Task: estimate the HSE06 hybrid DFT result for Cd3 Cl8 K3 O1 [P1, #1] (intermediate pair).
Answer: theoretical gap between the highest occupied and lowest unoccupied levels 2.705 eV, total magnetic moment per cell 2 μB and maximum site-projected spin moment 0.884 μB

Task: estimate the HSE06 hybrid DFT result for Cd substituting for In in BaInCrF6 [P3m1] (1 in 6).
Answer: theoretical gap between the highest occupied and lowest unoccupied levels 1.711 eV, total magnetic moment per cell 19 μB and maximum site-projected spin moment 2.574 μB

Task: estimate the HSE06 hybrid DFT result for the Ge_C defect (site 5 of 8) in C8 Si5 Ti3 [R3m, #160] (12.5% Ge-doped).
Answer: theoretical gap between the highest occupied and lowest unoccupied levels 0.000 eV

Task: estimate the optPBE-vdW result for GeSi8C [Cm].
Answer: theoretical gap between the highest occupied and lowest unoccupied levels 0.000 eV

Task: estimate the M08-HX result for the Ir_Ru defect in O6 Ru2 Sr1 [P-31m, #162] (1 in every 6 substituted) (remark: doubtful).
Answer: theoretical gap between the highest occupied and lowest unoccupied levels 0.000 eV

Q: What does DFT (PBEsol) give for the Hg_Na defect (7-fold site) in cryolite-type sodium hexafluorovanadate(III) (8.33% Hg-doped)?
A: The theoretical gap between the highest occupied and lowest unoccupied levels is 0.000 eV.

Task: estimate the SCAN result for Cu2 S2 Se1 Sn1 [Cm, #8].
Answer: theoretical gap between the highest occupied and lowest unoccupied levels 0.000 eV

Task: estimate the PBE0 result for the Ni_V defect in zircon-type lutetium orthovanadate (1 in every 6 substituted).
Answer: theoretical gap between the highest occupied and lowest unoccupied levels 0.000 eV, total magnetic moment per cell 3 μB and maximum site-projected spin moment 1.710 μB

Task: estimate the SCAN+rVV10 result for the V_C^{0} defect (site 2 of 3) in B2 Be1 C2 [Pmmn, #59] (40-atom supercell).
Answer: theoretical gap between the highest occupied and lowest unoccupied levels 0.000 eV

Task: estimate the vdW-DF2 result for Mg1 Si1 Sr1 [Pnma, #62].
Answer: theoretical gap between the highest occupied and lowest unoccupied levels 0.161 eV

Task: estimate the HSE06 hybrid DFT result for the V_Si^{0} defect (site 3 of 3) in ordered Sn0.0625Ge0.75Si0.1875 [Pm, #6] (32-atom supercell).
Answer: theoretical gap between the highest occupied and lowest unoccupied levels 0.000 eV

Task: estimate the HISS result for the Te_S defect (site 1 of 3) in Cu2ZnSnS4 (CZTS) [Pmn21, #31] (1 in every 16 substituted).
Answer: theoretical gap between the highest occupied and lowest unoccupied levels 1.502 eV